We ran r²SCAN on Ti3VRu2 [P4/mmm] and found that its ε_2^inter(3 eV) is 25 and its ε_2^inter(5 eV) is 12. When monoclinic C18H8S6 [P21/c] is calculated with r²SCAN+rVV10 shifted to the HSE06 gap, the computed E_onset − E_g is 0.01 eV, the direct absorption onset at α = 10 μm⁻¹ is 2.22 eV and the absorption coefficient at 589 nm from direct transitions is 0.00 per μm. We ran r²SCAN on monoclinic Y6AlS5 [C2/m] and found that its stiffness matrix element C46 is 23.3 GPa. When mobile holes (h⁺) in hexagonal KAs4O6I [P6/mmm] is calculated with HSE06 + SOC, the thermopower at 600 K for a doping level of 1e+18 cm⁻³ is 682 μV K⁻¹, the thermopower at 600 K for a doping level of 1e+19 cm⁻³ is 484 μV K⁻¹, the thermopower at 600 K for a doping level of 1e+20 cm⁻³ is 288 μV K⁻¹ and the thermopower at 600 K for a doping level of 1e+21 cm⁻³ is 103 μV K⁻¹.